formula, space group, functional, volume of the unit cell (14 atoms) [Å³], volume per atom [Å³]
monoclinic magnesium metaborate (MgB2O4), "P2_1/c, No. 14", r2SCAN, 129.8, 9.270